DFT results

r²SCAN predicts that FePt3O8 in No. 186 (evaluated at temperature T = 300 K) has a cubic anharmonicity of the forces at classical thermal amplitudes as a percentage of the harmonic term of 12, a 100 × τ_4ph⁻¹/τ_total⁻¹ for heat-carrying modes of 2 and a percentage of κ_lat carried by phonon coherences of 2.
r²SCAN gives PrGaO3 in Pnma (at 300 K) a cubic anharmonicity of the forces at classical thermal amplitudes as a percentage of the harmonic term of 14, a 100 × τ_4ph⁻¹/τ_total⁻¹ for heat-carrying modes of 5 and a percentage of κ_lat carried by phonon coherences of 9.
r2SCAN+U predicts that alpha-FeSO4 in Cmcm (at 600 K) has a cubic anharmonicity of the forces at classical thermal amplitudes as a percentage of the harmonic term of 18, a 100 × τ_4ph⁻¹/τ_total⁻¹ for heat-carrying modes of 19 and a percentage of κ_lat carried by phonon coherences of 16.
r2SCAN+rVV10 gives SnTe in Pnma (at 300 K) a cubic anharmonicity of the forces at classical thermal amplitudes as a percentage of the harmonic term of 24, a 100 × τ_4ph⁻¹/τ_total⁻¹ for heat-carrying modes of 24 and a percentage of κ_lat carried by phonon coherences of 4.
r²SCAN predicts that 3R-CuRhO2 (evaluated at temperature T = 300 K) has a cubic anharmonicity of the forces at classical thermal amplitudes as a percentage of the harmonic term of 15, a 100 × τ_4ph⁻¹/τ_total⁻¹ for heat-carrying modes of 19 and a percentage of κ_lat carried by phonon coherences of 0.00.
r²SCAN gives 6H-zinc selenide in No. 186 (evaluated at temperature T = 300 K) a cubic anharmonicity of the forces at classical thermal amplitudes as a percentage of the harmonic term of 22, a 100 × τ_4ph⁻¹/τ_total⁻¹ for heat-carrying modes of 16 and a percentage of κ_lat carried by phonon coherences of 2.
r2SCAN+U gives Be3Mn4Ge3O12S in P-43n (at 300 K) a cubic anharmonicity of the forces at classical thermal amplitudes as a percentage of the harmonic term of 16, a 100 × τ_4ph⁻¹/τ_total⁻¹ for heat-carrying modes of 5 and a percentage of κ_lat carried by phonon coherences of 4.
r²SCAN predicts that dysprosium stannate in No. 227 (evaluated at temperature T = 300 K) has a cubic anharmonicity of the forces at classical thermal amplitudes as a percentage of the harmonic term of 14, a 100 × τ_4ph⁻¹/τ_total⁻¹ for heat-carrying modes of 12 and a percentage of κ_lat carried by phonon coherences of 14.